Computed values

Crystal & Space group & Method & Remark & Result \\
\hline
Sn2Ge2SSe3 & Pm, #6 & rev-vdW-DF2 & - & cell volume 198.2 Å³; number of atoms in the cell 8 \\
ZnGa2GeN4 & Pmn2_1, #31 & HSE06 & - & unit cell volume (16 atoms) 181.8 Å³ \\
LuPo & P63/mmc & PBEsol & - & conventional cell volume (Z = 2) 116.8 Å³; volume per atom 29.21 Å³ \\
Pt4GaSi & P4/mmm, #123 & HSE12s+SOC & - & volume of the unit cell (6 atoms) 93.76 Å³ \\
SrRu2SiP & I4mm, #107 & PET-OMat-S (machine-learned potential) & - & volume of the conventional unit cell 182.3 Å³; number of atoms in the cell 10 \\
HfFeIr2Co2Ga2 & P-4m2, #115 & PBEsol & - & volume of the conventional unit cell 106.7 Å³; number of formula units Z 1 \\
SrCu2O2 & I4_1/amd, #141 & PET-OMAD-S (machine-learned potential) & - & unit-cell volume 284.9 Å³; number of formula units Z 4 \\
TiMo & Cmmm & LDA & - & unit cell volume 59.94 Å³; number of formula units Z 2; volume per atom 14.99 Å³ \\
BiSeBr & P2_1/m, #11 & LDA & - & cell volume 177.7 Å³; number of formula units Z 2; volume per atom 29.62 Å³ \\
YPd & Cmcm, #63 & PBEsol & - & cell volume (Z = 4) 172.9 Å³ \\
ScInAl2N4 & I-4 & PET-OMAD-S (machine-learned potential) & - & volume of the unit cell 199.5 Å³; number of formula units Z 2; volume per atom 12.47 Å³ \\
Zn3CdSe4 & Amm2, #38 & WC & - & unit cell volume 399.8 Å³; number of atoms in the cell 16 \\
ZrVN2 & R-3m, #166 & r2SCAN & - & volume of the conventional unit cell (hexagonal axes, Z = 3) 124.5 Å³ \\
ZrMnPd6 & P4/mmm, #123 & MACE-MPA-0 (machine-learned potential) & - & volume of the conventional unit cell (8 atoms) 128.1 Å³ \\
RbAgCl2 & P-3m1, #164 & PBEsol & - & volume of the unit cell (Z = 1) 104.9 Å³ \\
Li2GaAlGe2 & Ima2 & PET-OMat-S (machine-learned potential) & - & volume of the conventional unit cell 876.1 Å³; number of atoms in the cell 48; volume per atom 18.25 Å³ \\
BaPdGa3 & Cmcm & r2SCAN & - & cell volume (20 atoms) 433.6 Å³ \\
Ti11B24As & R-3m, #166 & r2SCAN & - & volume of the unit cell (hexagonal axes) 936.4 Å³; number of atoms in the cell 108; volume per atom 8.670 Å³ \\
Ca2InN & Cmcm & r2SCAN & - & unit cell volume 351.7 Å³; number of formula units Z 4 \\
Mo3AsP2 & P-6m2, #187 & HSE06 & - & cell volume V (Z = 1) 87.64 Å³; volume per atom 14.61 Å³ \\
olshanskyite (Ca2[B3O3(OH)6](OH)·3H2O) & - & r2SCAN & - & unit cell volume (62 atoms) 492.9 Å³; volume per atom 7.950 Å³ \\
MnFe2Ga & Fm-3m & HSE06 & not the ground state; doubtful & volume of the unit cell 226.7 Å³; number of formula units Z 4; volume per atom 14.17 Å³ \\
Li2BeF4 & I-42m, #121 & rev-vdW-DF2 & - & conventional cell volume (14 atoms) 154.1 Å³ \\
Zn2In2O5 & P6_3/mmc, #194 & r2SCAN & - & unit cell volume (18 atoms) 232.2 Å³ \\